| crystal | symmetry | functional | remark | result |
|---|---|---|---|---|
| hexagonal Al1 Au1 Ti1 | P6$_3$/mmc, #194 | r²SCAN+DMFT at 600 K with a fixed double counting | - | magnetic-ion character at the poorer band edge in DMFT, set to 0 if gapless or if a wide band determines the gap 0.00 % |
| tetragonal Gd1 Ru2 U1 | P4/mmm, #123 | r2SCAN | - | Re ε$_r$ at 633 nm wavelength 3.7; imaginary part of the dielectric function at 633 nm 25 |
| IrSbAs | P21/c | r2SCAN | - | m$_e$* (11° from [100]) 0.53 m_e; b-axis electron effective mass 1.1 m_e; electron effective mass m$_e$* at 11° from the (001) normal 2.0 m_e |
| monoclinic Au4 Ba3 Pt2 | C2/m, #12 | r2SCAN | metallic, and in good metals electrons carry most of the heat | K/μ 3.16; P-wave velocity V$_P$ 2.83 km/s; transverse sound velocity 1.33 km/s; average sound velocity 1.50 km/s; Debye temperature θ$_D$ 148 K; glass limit of κ$_{lat}$ 0.34 W/(m·K) |
| hexagonal Na1 Te2 Tl1 | P$\bar{6}$m2, #187 | r²SCAN+rVV10 | - | density of states at the Fermi energy including spin-orbit interaction 0.04 per eV per atom |
| trigonal Mo1 S1 Se3 Sn1 | P3m1, #156 | vdW-DF-cx | - | N(E) within ~0.2 eV of E$_F$ 0.382 states/eV per atom |
| orthorhombic Ca2 Mo1 O4 | Pbca, #61 | r²SCAN+U and HSE06 | - | ω$_{LO}$,max 720 cm⁻¹ |
| orthorhombic In1 Sc1 | Cmcm, #63 | r2SCAN | - | average Sc Bader charge 1.33 e; average In Bader charge -1.33 e |